triclinic Rb2Li2SiO4 [P-1, triclinic], interstitial O (O_i); r2SCAN with HSE06 band edges; unpaired electrons (charge +1): 1; unpaired electrons (charge 0): 0.00; unpaired electrons (charge -1): 1; unpaired electrons (charge -2): 0.00
trigonal YFeSbO6 [P312, trigonal]; r2SCAN+U; shear modulus: 68.8 GPa; Young's modulus: 179 GPa; Poisson ratio: 0.30; density: 5.41 g/cm³; hydrostatic bulk modulus: 147 GPa; universal anisotropy index: 0.61
Pb2ZrMoO6 [C2]; r2SCAN+U; volume: 14 Å³/atom
Hf3In2 [R-3m]; r2SCAN meta-GGA; reflectance at 589 nm: 50.32 %; refractive index at 589 nm: 3.456; extinction coefficient at 589 nm: 2.823; refractive index at 193 nm: 1.381; extinction coefficient at 193 nm: 2.252
orthorhombic SrBi2Ta2O9 (strontium bismuth tantalate) [Aea2, orthorhombic], O vacancy defect (Vac_O), site 4a at 0 0 0.49; DD-RSH-CAM (remark: further charges may be stable; By its imaginary polar vibration the perfect crystal would distort at 0 K, and these numbers are for the undistorted form); transition level above valence band (+2/+1): 4.55 eV; transition level below conduction band (+2/+1): 0.00 eV; transition level above valence band (+1/0): 4.55 eV; transition level below conduction band (+1/0): 0.00 eV
amorphous HfO2–crystalline Ti3Au interface, with 4.5 interfacial O atoms per nm²; r2SCAN meta-GGA (remark: a learned potential made the glass); work function of the parted electrode: 4.116 eV; unrelaxed work of separation: 3.894 J/m²
tetragonal AgBiCr2O8 [I-4, tetragonal], interstitial O (O_i); r2SCAN with HSE06 band edges (remark: By its imaginary polar vibration the perfect crystal would distort at 0 K, and these numbers are for the undistorted form); unpaired electrons (charge 0): 0.00; unpaired electrons (charge -2): 0.00
V7Ga3H2 [Cmmm]; r2SCAN meta-GGA; volume: 12 Å³/atom